First-principles data

Within HSE06 with spin-orbit coupling, on the junction's k-mesh, the strontium gallium oxide SrGa₄O₇ (space group #15) is found to have a calculated band gap of the junction material with spin-orbit coupling of 4.41 eV.